Simulation summary

Task: estimate the r²SCAN result for SnZnLi₂ (Fm-3m).
Answer: unit-cell volume (16 atoms) 267.5 Å³

Task: estimate the PET-OMAD-S (machine-learned potential) result for MoHfC2 (P-3m1).
Answer: unit-cell volume 46.05 Å³ and number of formula units Z 1

Task: estimate the GGA-PBEsol result for PuIn (P4/mmm).
Answer: unit-cell volume (2 atoms) 47.70 Å³

Task: estimate the HSE result for Ir₂Ti₆AgSr₇O₂₄ (P1).
Answer: unit-cell volume (Z = 1) 473.2 Å³

Q: What does r²SCAN+rVV10 give for ZrSnW2N6 (P-3)?
A: The unit-cell volume (60 atoms) is 924.6 Å³.

Q: What does r²SCAN+U give for FeLaSrO₄ (P4/mmm)?
A: The unit-cell volume is 194.2 Å³, the number of atoms in the cell is 14 and the volume per atom is 13.87 Å³.

Q: What does r²SCAN+rVV10 give for KTe₂ (I4/mmm)?
A: The unit-cell volume (6 atoms) is 224.0 Å³.

Task: estimate the r²SCAN result for Zn₂BaP₂ (P-3m1).
Answer: unit-cell volume 110.6 Å³ and number of atoms in the cell 5